DFT results

r2SCAN+rVV10 with HSE06 band edges predicts that Ia-3 Dy2O3(110) on Fm-3m Mg2Si(110) (remark: 4f levels left out) has a valence-band edge of Dy<sub>2</sub>O<sub>3</sub> above that of Mg<sub>2</sub>Si of -3.89 eV and a conduction-band edge of Dy<sub>2</sub>O<sub>3</sub> above that of Mg<sub>2</sub>Si of 1.06 eV.

r2SCAN+rVV10 with HSE06 band edges gives hexagonal Si<sub>3</sub>N<sub>4</sub>(11-20) grown on cubic CuI(110) a valence-band edge of Si<sub>3</sub>N<sub>4</sub> above that of CuI of -1.65 eV and a conduction-band edge of Si<sub>3</sub>N<sub>4</sub> above that of CuI of 1.59 eV.

r2SCAN+rVV10 with HSE06 band edges predicts that hexagonal ZnS(10-10) [4H polytype] grown on hexagonal LaSeF(0001) has a valence-band edge of ZnS above that of LaSeF of -1.67 eV and a conduction-band edge of ZnS above that of LaSeF of -0.68 eV.

r2SCAN+rVV10 with HSE06 band edges predicts that tetragonal LaOCl(001) grown on tetragonal SnO<sub>2</sub>(110) has a valence-band edge of LaOCl above that of SnO<sub>2</sub> of 0.31 eV and a conduction-band edge of LaOCl above that of SnO<sub>2</sub> of 3.06 eV.

r2SCAN+rVV10 with HSE06 band edges predicts that P63/mmc GaS(0001) on P4/nmm Ba2OTe(001) has a valence-band edge of GaS above that of Ba<sub>2</sub>OTe of -1.47 eV and a conduction-band edge of GaS above that of Ba<sub>2</sub>OTe of -1.61 eV.

r2SCAN+rVV10 with HSE06 band edges predicts that cubic SrN<sub>2</sub>O<sub>6</sub>(110) grown on chalcopyrite AgGaTe<sub>2</sub>(110) has a valence-band edge of SrN<sub>2</sub>O<sub>6</sub> above that of AgGaTe<sub>2</sub> of -3.85 eV and a conduction-band edge of SrN<sub>2</sub>O<sub>6</sub> above that of AgGaTe<sub>2</sub> of 0.871 eV.

r2SCAN+rVV10 with HSE06 band edges predicts that orthorhombic SrGd<sub>2</sub>O<sub>4</sub>(001) grown on tetragonal SnO<sub>2</sub>(110) (remark: 4f levels left out) has a valence-band edge of SrGd<sub>2</sub>O<sub>4</sub> above that of SnO<sub>2</sub> of 1.79 eV and a conduction-band edge of SrGd<sub>2</sub>O<sub>4</sub> above that of SnO<sub>2</sub> of 4.03 eV.

r2SCAN+rVV10 with HSE06 band edges gives Fm-3m SrSe(100) on Fm-3m ZrO2(111) a valence-band edge of SrSe above that of ZrO<sub>2</sub> of 2.38 eV and a conduction-band edge of SrSe above that of ZrO<sub>2</sub> of 0.325 eV.

r2SCAN+rVV10 with dielectric-dependent hybrid r2SCAN band edges predicts that tetragonal AgInS<sub>2</sub>(110) grown on cubic Ge(110) (remark: not checked against measurements) has a valence-band edge of AgInS<sub>2</sub> above that of Ge of -1.50 eV and a conduction-band edge of AgInS<sub>2</sub> above that of Ge of -0.36 eV.

r2SCAN+rVV10 with HSE06 band edges gives cubic Si(110) grown on monoclinic La<sub>2</sub>Si<sub>2</sub>O<sub>7</sub>(011) a valence-band edge of Si above that of La<sub>2</sub>Si<sub>2</sub>O<sub>7</sub> of 2.52 eV and a conduction-band edge of Si above that of La<sub>2</sub>Si<sub>2</sub>O<sub>7</sub> of -3.31 eV.

r2SCAN+rVV10 with HSE06 band edges predicts that Fdd2 PdF4(110) on I-42d CuInSe2(101) has a valence-band edge of PdF<sub>4</sub> above that of CuInSe<sub>2</sub> of -1.06 eV and a conduction-band edge of PdF<sub>4</sub> above that of CuInSe<sub>2</sub> of 1.15 eV.

r2SCAN+rVV10 with HSE06 band edges gives cubic antiperovskite Na<sub>3</sub>OCl(110) grown on cubic Ge(110), lattice match 2 a valence-band edge of Na<sub>3</sub>OCl above that of Ge of -2.65 eV and a conduction-band edge of Na<sub>3</sub>OCl above that of Ge of 0.343 eV.

r2SCAN+rVV10 with HSE06 band edges predicts that cubic GaSb(110) grown on tetragonal InGaAs<sub>2</sub>(100) [zincblende (110)], lattice match 3 (remark: this method missed its lab check) has a valence-band edge of GaSb above that of InGaAs<sub>2</sub> of 0.56 eV and a conduction-band edge of GaSb above that of InGaAs<sub>2</sub> of 0.61 eV.

r2SCAN+rVV10 with HSE06 band edges gives AlN(112̄0) covered by LaCrO₃(110) a valence-band edge of LaCrO<sub>3</sub> above that of AlN of -0.20 eV and a conduction-band edge of LaCrO<sub>3</sub> above that of AlN of -1.44 eV.

r2SCAN+rVV10 with HSE06 band edges predicts that orthorhombic Ca<sub>2</sub>Sn(101) grown on tetragonal RbN<sub>3</sub>(101) has a valence-band edge of Ca<sub>2</sub>Sn above that of RbN<sub>3</sub> of 4.30 eV and a conduction-band edge of Ca<sub>2</sub>Sn above that of RbN<sub>3</sub> of -0.88 eV.

r2SCAN+rVV10 with HSE06 band edges predicts that orthorhombic MgTi<sub>2</sub>O<sub>5</sub>(001) grown on hexagonal BaAgSb(10-10) has a valence-band edge of MgTi<sub>2</sub>O<sub>5</sub> above that of BaAgSb of -3.44 eV and a conduction-band edge of MgTi<sub>2</sub>O<sub>5</sub> above that of BaAgSb of 0.653 eV.

r2SCAN+rVV10 with dielectric-dependent hybrid r2SCAN band edges predicts that tetragonal ZnSnAs<sub>2</sub>(100) grown on tetragonal ZnSnP<sub>2</sub>(100), lattice match 2 (remark: not checked against measurements) has a valence-band edge of ZnSnAs<sub>2</sub> above that of ZnSnP<sub>2</sub> of 0.46 eV and a conduction-band edge of ZnSnAs<sub>2</sub> above that of ZnSnP<sub>2</sub> of -0.69 eV.

r2SCAN+rVV10 with HSE06 band edges gives orthorhombic SnWO<sub>4</sub>(010) grown on rhombohedral InF<sub>3</sub>(01-12) a valence-band edge of SnWO<sub>4</sub> above that of InF<sub>3</sub> of 4.44 eV and a conduction-band edge of SnWO<sub>4</sub> above that of InF<sub>3</sub> of -0.217 eV.

r2SCAN+rVV10 gives cubic SiGe(110) grown on cubic GaP(110) (remark: not checked against measurements) a valence-band edge of SiGe above that of GaP of 0.83 eV.

r2SCAN+rVV10 with HSE06 band edges predicts that monoclinic La<sub>2</sub>Si<sub>2</sub>O<sub>7</sub>(001) grown on orthorhombic GeS(100) has a valence-band edge of La<sub>2</sub>Si<sub>2</sub>O<sub>7</sub> above that of GeS of -2.49 eV and a conduction-band edge of La<sub>2</sub>Si<sub>2</sub>O<sub>7</sub> above that of GeS of 2.77 eV.

r2SCAN+rVV10 with HSE06 band edges predicts that Pa-3 RuSe2(100) on Pm-3m BaZrO3(100) has a valence-band edge of RuSe<sub>2</sub> above that of BaZrO<sub>3</sub> of 0.27 eV and a conduction-band edge of RuSe<sub>2</sub> above that of BaZrO<sub>3</sub> of -3.18 eV.

r2SCAN+rVV10 with HSE06 band edges predicts that Amm2 SrNb6O16(010) on Fm-3m MnSe(100) has a valence-band edge of SrNb<sub>6</sub>O<sub>16</sub> above that of MnSe of -2.98 eV and a conduction-band edge of SrNb<sub>6</sub>O<sub>16</sub> above that of MnSe of -2.04 eV.

r2SCAN+rVV10 with HSE06 band edges gives C2/c Nb2O5(100) on C2/c Ta2O5(100) a valence-band edge of Nb<sub>2</sub>O<sub>5</sub> above that of Ta<sub>2</sub>O<sub>5</sub> of -0.14 eV and a conduction-band edge of Nb<sub>2</sub>O<sub>5</sub> above that of Ta<sub>2</sub>O<sub>5</sub> of -0.72 eV.

r2SCAN+rVV10 with HSE06 band edges gives Pna21 ZnSiN2(010) on F-43m BAs(110) a valence-band edge of ZnSiN<sub>2</sub> above that of BAs of -2.31 eV and a conduction-band edge of ZnSiN<sub>2</sub> above that of BAs of 0.81 eV.